{"formula": "B1 CGe", "xc": "DFT (PBEsol)", "cell volume V (8 atoms) [Å³]": 81.82}
{"formula": "InScZnO4", "sg": "R3m", "xc": "r2SCAN meta-GGA", "unit cell volume (hexagonal axes) [Å³]": 266.6, "number of formula units Z": 3}
{"formula": "CdSiN2", "sg": "Pna21", "xc": "r2SCAN meta-GGA", "unit cell volume [Å³]": 189.6, "number of atoms in the cell": 16}
{"formula": "Fe2Se3S", "sg": "P21", "xc": "r2SCAN meta-GGA", "unit-cell volume [Å³]": 183.6, "number of atoms in the cell": 12}
{"formula": "rhombohedral KNbO₃", "sg": "R3m", "xc": "PET-OMAD-S (machine-learned potential)", "unit cell volume (hexagonal axes, Z = 3) [Å³]": 193.0}
{"formula": "β-tin Ge", "sg": "I41/amd", "xc": "revPBE+D3(BJ)", "unit cell volume (4 atoms) [Å³]": 72.62}
{"formula": "Fe2WO6", "sg": "Pbcn", "xc": "HSE06 hybrid DFT", "unit cell volume [Å³]": 378.0, "number of atoms in the cell": 36}
{"formula": "Hf₃O₈Si", "sg": "P2/m", "xc": "SevenNet-0 (machine-learned potential)", "unit-cell volume (Z = 1) [Å³]": 137.6}
{"formula": "Ga₄Se₇Sn", "sg": "Pc", "xc": "vdW-DF3-opt2", "volume of the conventional unit cell (24 atoms) [Å³]": 639.1}
{"formula": "paraelectric LiNbO₃", "xc": "vdW-DF-C09", "volume of the unit cell (hexagonal axes) [Å³]": 320.5, "number of formula units Z": 6, "volume per atom [Å³]": 10.68}
{"formula": "TaPd12", "sg": "Im-3", "xc": "r2SCAN-L", "cell volume [Å³]": 415.5, "number of formula units Z": 2}
{"formula": "BaO₉Sr₂W₂", "sg": "R3m", "xc": "DFT (PBEsol)", "volume of the conventional unit cell (hexagonal axes) [Å³]": 550.4, "number of atoms in the cell": 42, "volume per atom [Å³]": 13.11}
{"formula": "FeB-type TiSi", "sg": "Pnma", "xc": "r2SCAN meta-GGA", "unit cell volume [Å³]": 118.1, "number of formula units Z": 4}
{"formula": "K₂O₂Zn", "sg": "Ibam", "xc": "HSE06 hybrid DFT", "unit cell volume [Å³]": 339.0, "number of atoms in the cell": 20}
{"formula": "AcB₃O₆", "sg": "Ibam", "xc": "r2SCAN meta-GGA", "unit-cell volume [Å³]": 459.6, "number of atoms in the cell": 40, "volume per atom [Å³]": 11.49}
{"formula": "As₂Se₄Sr", "sg": "P1", "xc": "r2SCAN meta-GGA", "volume of the conventional unit cell [Å³]": 208.3, "number of atoms in the cell": 7}
{"formula": "In₂Pt", "sg": "I4/mcm", "xc": "N12", "unit-cell volume [Å³]": 241.9, "number of atoms in the cell": 12}
{"formula": "HgMg₄Se₂Te₃", "sg": "Imm2", "xc": "HSE06 hybrid DFT", "conventional cell volume (20 atoms) [Å³]": 618.1}
{"formula": "Ba₂Ga₂Mg", "sg": "C2/m", "xc": "r2SCAN meta-GGA", "unit cell volume (20 atoms) [Å³]": 634.8}
{"formula": "B₆Ba₃Ca₂N₁₂Na₂Sr₃", "sg": "P1̄", "xc": "HSE06 hybrid DFT", "volume of the conventional unit cell [Å³]": 446.0, "number of formula units Z": 1, "volume per atom [Å³]": 15.93}
{"formula": "NiRhSb", "sg": "P4/nmm", "xc": "HSEsol", "unit cell volume [Å³]": 87.65, "number of atoms in the cell": 6, "volume per atom [Å³]": 14.61}
{"formula": "As₂Li₄Sr", "sg": "R3̄m", "xc": "DFT-LDA", "volume of the unit cell (hexagonal axes, 21 atoms) [Å³]": 380.4}
{"formula": "Mg₂O₈P₂Sr", "sg": "R3̄", "xc": "MACE-MPA-0 (machine-learned potential)", "unit-cell volume (hexagonal axes, Z = 3) [Å³]": 461.5}
{"formula": "BeBr₄Li₂", "sg": "I4̄2m", "xc": "HSE06 hybrid DFT", "unit cell volume (14 atoms) [Å³]": 374.3}
{"formula": "Ga3AlAs4", "sg": "Cm", "xc": "DFT (PBEsol)", "unit cell volume [Å³]": 369.9, "number of atoms in the cell": 16, "volume per atom [Å³]": 23.12}
{"formula": "CaSr", "sg": "Fd3̄m", "xc": "r2SCAN meta-GGA", "volume of the conventional unit cell (16 atoms) [Å³]": 785.8, "volume per atom [Å³]": 49.11}
{"formula": "chalcopyrite AgGaTe₂", "xc": "r2SCAN meta-GGA", "unit-cell volume [Å³]": 490.4, "number of atoms in the cell": 16, "volume per atom [Å³]": 30.65}
{"formula": "FeTi₄Zn₃", "sg": "P4/mmm", "xc": "r2SCAN meta-GGA", "volume of the conventional unit cell (8 atoms) [Å³]": 119.4}
{"formula": "Ba₃GeSe₄", "sg": "P4/mmm", "xc": "DFT (PBEsol)", "unit cell volume [Å³]": 260.3, "number of formula units Z": 1}
{"formula": "cubic CaTiO3", "sg": "Pm-3m", "xc": "vdW-DF", "unit cell volume (5 atoms) [Å³]": 60.20, "volume per atom [Å³]": 12.04}
{"formula": "BPSi₂", "sg": "I2₁2₁2₁", "xc": "r2SCAN meta-GGA", "conventional cell volume (Z = 4) [Å³]": 245.9}
{"formula": "MoTa₂", "sg": "P4/nmm", "xc": "EAM (force field)", "unit-cell volume (6 atoms) [Å³]": 102.5, "volume per atom [Å³]": 17.08}